Simulation summary

DFT-r2SCAN run on tetragonal Y2Cu4Ga3Si (No. 115) finished: spectral extent of optical hyperbolicity = 0.00 eV, avg. Im ε_inter for λ from 800 to 2500 nm = 28
DFT-r2SCAN run on Hf3Cu2Zn4 (C2/m) finished: spectral extent of optical hyperbolicity = 0.00 eV, avg. Im ε_inter for λ from 800 to 2500 nm = 21
DFT-r2SCAN run on orthorhombic ordered Ba0.5Sr0.5 (No. 65) finished: spectral extent of optical hyperbolicity = 0.00 eV, avg. Im ε_inter for λ from 800 to 2500 nm = 22
DFT-r2SCAN run on orthorhombic RuAuAl2 (No. 65) finished: spectral extent of optical hyperbolicity = 0.00 eV, avg. Im ε_inter for λ from 800 to 2500 nm = 21
DFT-r2SCAN run on BaZnIn3 (I4mm) finished: spectral extent of optical hyperbolicity = 0.00 eV, avg. Im ε_inter for λ from 800 to 2500 nm = 22
DFT-r2SCAN run on orthorhombic Mg3Rh2Pt (No. 65) finished: spectral extent of optical hyperbolicity = 0.00 eV, avg. Im ε_inter for λ from 800 to 2500 nm = 25
DFT-r2SCAN run on orthorhombic Au4Ga2Sn (No. 65) finished: spectral extent of optical hyperbolicity = 0.00 eV, avg. Im ε_inter for λ from 800 to 2500 nm = 67
DFT-r2SCAN run on orthorhombic Zr3NiO (No. 63) finished: spectral extent of optical hyperbolicity = 0.00 eV, avg. Im ε_inter for λ from 800 to 2500 nm = 32